Simulation summary

* Hf2N2Se (Immm): HSE06 unit-cell volume (Z = 2) 175.1 Å³
* Ruddlesden–Popper Sr3Ti2O7 (I4/mmm): PBEsol cell volume V 306.5 Å³, number of atoms in the cell 24
* Ru3Rh4Co (Amm2): SevenNet-l3i5 (machine-learned potential) volume of the conventional unit cell 219.8 Å³, number of atoms in the cell 16
* Rh5Cd (P4/mmm): PET-OMAD-S (machine-learned potential) unit-cell volume (Z = 1) 85.56 Å³
* ZrSn2O6 (P-31m): r²SCAN+rVV10 unit-cell volume (Z = 1) 109.2 Å³
* CaZnNBr (Cmcm): r2SCAN volume of the conventional unit cell 348.6 Å³, number of atoms in the cell 16
* Mg2BeHgTe4 (P-42m): r2SCAN volume of the unit cell (8 atoms) 248.4 Å³, volume per atom 31.05 Å³
* Sc3Ni2Zn (P4/mmm): LDA unit cell volume (6 atoms) 91.74 Å³
* Ce4Si3S12 (R3c): r2SCAN cell volume (hexagonal axes) 2584 Å³, number of atoms in the cell 114
* Sr2Cu2SiGe (P-6m2): PBEsol volume of the conventional unit cell 134.3 Å³, number of atoms in the cell 6
* Ti6Sn2As (P-62m): r2SCAN volume of the unit cell 161.2 Å³, number of formula units Z 1
* KCo2As2 (I4/mmm): PET-OMat-S (machine-learned potential) unit cell volume (10 atoms) 197.0 Å³, volume per atom 19.70 Å³
* LuReOsSi2 (I-4m2): r2SCAN unit cell volume 165.4 Å³, number of atoms in the cell 10, volume per atom 16.54 Å³
* TlGeSbI6 (P312): vdW-DF2 conventional cell volume (9 atoms) 410.9 Å³
* ordered Mg0.5Zn0.5O (P-4m2): MACE-MPA-0 (machine-learned potential) volume of the conventional unit cell (4 atoms) 49.03 Å³
* Na5HF4 (C2/m): HSE06 unit cell volume 254.5 Å³, number of formula units Z 2, volume per atom 12.73 Å³
* Ho4Ni13C4 (Cmmm): PBE conventional cell volume 537.6 Å³, number of formula units Z 2
* Ti3MoC4 (Cmmm): r2SCAN cell volume 161.9 Å³, number of atoms in the cell 16, volume per atom 10.12 Å³
* PaVO5 (Pnma): r²SCAN+rVV10 unit cell volume (28 atoms) 553.0 Å³, volume per atom 19.75 Å³
* BeCd3Te2Se2 (Cmm2): PBEsol+D3(BJ) cell volume (16 atoms) 429.2 Å³
* BaCuTeO6 (P312): r2SCAN unit cell volume (Z = 1) 132.3 Å³, volume per atom 14.70 Å³
* ordered Sn0.25Ge0.125Si0.625 (Cm): PBE conventional cell volume (16 atoms) 388.9 Å³
* In2SiGeO7 (Imma): r²SCAN+D3(BJ)-ATM conventional cell volume (44 atoms) 438.4 Å³
* antifluorite Mg2Ge (Fm-3m): r2SCAN unit cell volume (12 atoms) 258.0 Å³
* SrCaF4 (P4/mmm): SevenNet-0 (machine-learned potential) volume of the unit cell 92.42 Å³, number of atoms in the cell 6
* chalcopyrite-type ZnSnP2: rVV10 cell volume 376.3 Å³, number of atoms in the cell 16, volume per atom 23.52 Å³
* SnSe7 (P1): r²SCAN+rVV10 volume of the unit cell (Z = 6) 1282 Å³, volume per atom 26.71 Å³
* ordered Mo0.5W0.5O3 (Amm2): PBEsol conventional cell volume 223.7 Å³, number of atoms in the cell 16, volume per atom 13.98 Å³
* LaTaP2I2 (R-3m): RPBE unit-cell volume (hexagonal axes, 18 atoms) 488.1 Å³, volume per atom 27.12 Å³
* Al6Si5 (R-3c): PBEsol unit-cell volume (hexagonal axes, 66 atoms) 1258 Å³
* LaSc2InN (P4/mmm): HISS volume of the conventional unit cell 105.1 Å³, number of formula units Z 1
* NaCdAs (F-43m): LDA conventional cell volume 264.2 Å³, number of formula units Z 4, volume per atom 22.02 Å³